Simulation summary

## Zr3O3N2 in Cmcm, interstitial N
r2SCAN with HSE06 band edges results
remark: further charges may be stable
transition level above valence band (+3/+1): 1.37 eV
transition level below conduction band (+3/+1): 2.70 eV
transition level above valence band (+1/0): 1.59 eV
transition level below conduction band (+1/0): 2.49 eV
transition level above valence band (0/-1): 1.98 eV
transition level below conduction band (0/-1): 2.10 eV

## ordered MoTe0.5Se1.5 in P3m1
r2SCAN+rVV10 results
mean Bader basin volume (Mo): 14.4 Å³
mean Bader basin volume (Te): 28.0 Å³
mean Bader basin volume (Se): 24.7 Å³

## double perovskite Ca2LaNbO6, under uniaxial strain of +1% in the [001] direction
r2SCAN results
energy relative to the unstrained cell: 0.447 meV/atom
uniaxial stress, positive in tension: 1.109 GPa

## Ti2Zn3In3 intermetallic in Pmmm
r2SCAN results
field gradient Vzz (Ti): -0.19 ×10²¹ V/m²
field gradient's asymmetry (Ti): 0.76
quadrupole coupling size (Ti): 1.11 MHz
highest NQR line (Ti): 0.224 MHz

## calcium molybdenum oxide CaMoO3 in P2_1/c
r2SCAN+U and HSE06 results
electronic permittivity: 7.06
ionic permittivity: 16.0
refractive index: 2.66
birefringence: 0.524
reflectance below the gap: 0.205
electronic polarisability: 9.58 Å³ per formula unit

## Fe2TeO6 in P42/mnm
r2SCAN+rVV10 results
shear modulus: 98 GPa
Young's modulus: 253 GPa

## Ni3Cu intermetallic in Pmm2
r2SCAN results
unscreened plasma energy of free electrons: 6.15 eV
least unscreened plasma energy over polarisations: 5.82 eV
plasmonic quality −ε1/ε2 at 633 nm: 0.74
sunlight absorbed by an opaque piece: 28 %
daylight through a 10 nm film: 23 %
width of hyperbolic range: 0.00 eV

## copper magnesium oxide CuMgO2 in Cmme, T/K = 600
r2SCAN results
median free path (heat carriers): 17 nm
median speed (heat carriers): 3.9 km/s
median lifetime (heat carriers): 4.0 ps